Within DFT-HSE06, the point defect B(Si) in 3C-SiC in F4̄3m, no. 216 is found to have a transition level above valence band (0/-1) of 0.40 eV and a transition level below conduction band (0/-1) of 1.83 eV. Experimentally, SiC (3C, F-43m) has a defect level above the valence band of 735 meV, or 0.735 eV (for B, acceptor, cubic site, photoluminescence) and a defect level above the valence band of 0.3 eV (for B, acceptor, shallow boron level).
Within DFT-r2SCAN, a nearest-neighbor B(Mg)–N(O) pair in MgO is found to have a transition level above valence band (0/-2) of 5.40 eV.
A nearest-neighbor Sr(Hf)–Ta(Hf) pair in ZrHfO₄ in Pc, no. 7 (atomically ordered alloy) was studied in DFT-HSE06, where its transition level above valence band (-1/-2) equals 5.01 eV, its transition level below conduction band (-1/-2) equals 0.58 eV, its transition level above valence band (-2/-3) equals 5.28 eV and its transition level below conduction band (-2/-3) equals 0.30 eV.
Within r2SCAN with HSE06 band edges, the point defect Cl(O) in ZnMg₃O₄ in P4̄3m, no. 215 (remark: further charges may be stable) is found to have a transition level above valence band (+1/0) of 4.33 eV and a transition level below conduction band (+1/0) of 0.12 eV.
Within DFT-HSE06, the point defect Sn(Na) in SnNa₂K₃P₃ in Cmce, no. 64 (8d site (0.24, 0, 0)) is found to have a transition level above valence band (+3/+2) of 0.53 eV, a transition level below conduction band (+3/+2) of 1.30 eV, a transition level above valence band (+2/+1) of 0.71 eV, a transition level below conduction band (+2/+1) of 1.12 eV, a transition level above valence band (+1/0) of 1.75 eV and a transition level below conduction band (+1/0) of 0.07 eV.
Within r2SCAN with HSE06 band edges, F on O's site in thortveitite (Sc2Si2O7) in C2/m (site 8j at 0.24 0.16 0.21) is found to have a transition level above valence band (+1/0) of 5.16 eV and a transition level below conduction band (+1/0) of 1.23 eV.
The point defect Asᵢ in Ga₂₇As₂₆N in P1, no. 1 was studied in r2SCAN with HSE06 band edges, where its transition level above valence band (+1/0) equals 0.08 eV and its transition level below conduction band (+1/0) equals 0.99 eV.
Within DFT-HSE06, the point defect F(Se) in RhBiSe in P2₁3, no. 198 (remark: further charges may be stable) is found to have a transition level above valence band (+1/0) of 0.68 eV and a transition level below conduction band (+1/0) of 0.02 eV.
Interstitial Al in K2LiAlH6 in R-3m was studied in DFT-HSE06, where its transition level above valence band (+1/0) equals 3.04 eV, its transition level below conduction band (+1/0) equals 0.65 eV, its transition level above valence band (0/-1) equals 3.19 eV and its transition level below conduction band (0/-1) equals 0.50 eV.
Within r2SCAN with HSE06 band edges, the point defect V(O) in CdMgO₂ in R3m, no. 160 (site at 0 0 0.89, multiplicity 3, Wyckoff letter a) (remark: further charges may be stable) is found to have a transition level above valence band (+2/+1) of 0.75 eV, a transition level below conduction band (+2/+1) of 1.43 eV, a transition level above valence band (+1/0) of 1.04 eV and a transition level below conduction band (+1/0) of 1.14 eV.
Within DFT-r2SCAN, the point defect Pb(Ga) in amorphous InGaZnO₄ (site-averaged) (remark: the same calculation in HSE06 failed its lab check; a learned potential made the glass) is found to have a transition level above valence band (+1/0) of 1.22 eV, a transition level above valence band (0/-1) of 0.92 eV and a transition level above valence band (+1/-1) of 1.07 eV.
The point defect Fe(Zn) in Zn₇CdSe₈ in F4̄3m, no. 216 (Wyckoff site 24g, x = 0.0, y = 0.25, z = 0.25) was studied in DFT-HSE06, where its transition level above valence band (+1/0) equals 0.28 eV and its transition level below conduction band (+1/0) equals 1.94 eV.
Mn on Sb's site in Sr2YSbO6 in P21/c was studied in DFT-HSE06, where its transition level above valence band (-2/-3) equals 4.55 eV and its transition level below conduction band (-2/-3) equals 1.22 eV.
The point defect V(Se) in MgCu₂SiSeS₃ in Cm, no. 8 was studied in DD-RSH-CAM, where its transition level above valence band (+2/0) equals 0.94 eV, its transition level below conduction band (+2/0) equals 2.43 eV, its transition level above valence band (0/-1) equals 2.52 eV, its transition level below conduction band (0/-1) equals 0.85 eV, its transition level above valence band (-1/-2) equals 3.06 eV and its transition level below conduction band (-1/-2) equals 0.31 eV.
F on O's site in SrGaTaO5 in C2/c (site 4e at 0 0.06 0.25) was studied in r2SCAN with HSE06 band edges (remark: further charges may be stable), where its transition level above valence band (+1/0) equals 4.73 eV and its transition level below conduction band (+1/0) equals 0.49 eV.
F on O's site in BaSi4O9 in P321 (site 6g at 0.26 0.74 0.68) was studied in r2SCAN with HSE06 band edges, where its transition level above valence band (+1/-1) equals 5.07 eV and its transition level below conduction band (+1/-1) equals 1.38 eV.
The point defect V(Mg) in TiMgCu₂S₄ in I4̄2m, no. 121 was studied in DFT-HSE06, where its transition level above valence band (0/-1) equals 0.16 eV, its transition level below conduction band (0/-1) equals 1.79 eV, its transition level above valence band (-1/-2) equals 0.59 eV and its transition level below conduction band (-1/-2) equals 1.36 eV.
Within DFT-HSE06, the point defect Hᵢ in orpiment (As₂S₃) in P2₁/c, no. 14 is found to have a transition level above valence band (+1/-1) of 1.76 eV and a transition level below conduction band (+1/-1) of 0.96 eV.
The point defect Br(Se) in AgTmSe₂ in P2₁2₁2₁, no. 19 (site at 0.23 0.58 0.73, multiplicity 4, Wyckoff letter a) was studied in r2SCAN with HSE06 band edges (remark: 4f levels left out), where its transition level above valence band (+1/0) equals 2.01 eV and its transition level below conduction band (+1/0) equals 0.04 eV.
The point defect Tb(Cd) in Cd₄TeSe₃ in Pmm2, no. 25 (1b (0, 0.5, 0.04)) was studied in r2SCAN+rVV10 with HSE06 band edges (remark: 4f levels left out), where its transition level above valence band (+1/0) equals 1.27 eV and its transition level below conduction band (+1/0) equals 0.01 eV.
The point defect N(Si) in orthorhombic inverse perovskite Sr₃SiO was studied in DD-RSH-CAM, where its transition level above valence band (+1/0) equals 0.36 eV and its transition level below conduction band (+1/0) equals 0.29 eV.
Within r2SCAN with HSE06 band edges, O on P's site in BaSi7P10 in P1 (site 1a at 0.54 0.17 0.91) is found to have a transition level above valence band (+1/0) of 1.35 eV and a transition level below conduction band (+1/0) of 0.03 eV.
Within DD-RSH-CAM, Nb on Al's site in monoclinic AlNbO4 in C2/m is found to have a transition level above valence band (-1/-2) of 5.55 eV and a transition level below conduction band (-1/-2) of 0.68 eV.
Within DFT-r2SCAN, the point defect N(O) in amorphous HfSiO₄ (site-averaged) (remark: the same calculation in HSE06 failed its lab check; a learned potential made the glass) is found to have a transition level above valence band (+1/0) of 0.77 eV, a transition level above valence band (0/-1) of 1.52 eV and a transition level above valence band (+1/-1) of 1.14 eV.